r²SCAN0 predicts that La2O12Sm3Th3 (#160) has a unit cell volume (hexagonal axes) of 982.2 Å³ and a number of formula units Z of 3.